compound	symmetry	functional	elastic constant C33 [GPa]	elastic constant C44 [GPa]	Poisson's ratio (Hill average)	longitudinal speed of sound in a polycrystal [km/s]	transverse speed of sound in a polycrystal [km/s]	elastic Debye temperature [K]
MgLaNi2Si2	P-3m1	DFT (PBEsol)	180.8	60.73	0.262	5.864	3.331	432.4